Compound  Symmetry  Theory  Result
U2Ti  P6/mmm  DFT-PBEsol  unit cell volume 52.65 Å³; number of formula units Z 1; volume per atom 17.55 Å³
NiSi  No. 59  DFT (LDA)  conventional cell volume 44.15 Å³; number of atoms in the cell 4
AlHgSeTe3Tl  No. 1  HSEsol  cell volume (Z = 1) 220.4 Å³
ScIn4N5  P3m1  DFT (r2SCAN)  volume of the unit cell 1180 Å³; number of formula units Z 8; volume per atom 14.75 Å³
Pd5Bi  Cmme  MACE-MPA-0 (machine-learned potential)  unit cell volume (24 atoms) 405.1 Å³
α-N4Si3  -  DFT-PBEsol  unit cell volume 297.3 Å³; number of formula units Z 4
Mo2Se9W  No. 164  DFT-PBEsol  unit cell volume (12 atoms) 350.4 Å³
LuNiSn2  No. 62  DFT (r2SCAN)  unit cell volume (Z = 12) 1000 Å³; volume per atom 20.84 Å³
MnP2Ru  No. 26  DFT-PBE  cell volume V 99.48 Å³; number of atoms in the cell 8
F16O16P8RuTl7  No. 12  r2SCAN+rVV10  conventional cell volume 1522 Å³; number of formula units Z 2; volume per atom 15.85 Å³
GeSe  Cmcm  DFT (LDA)  cell volume 198.5 Å³; number of formula units Z 4; volume per atom 24.82 Å³
In3P2Sb  I-4m2  DFT-PBEsol  unit cell volume (12 atoms) 339.1 Å³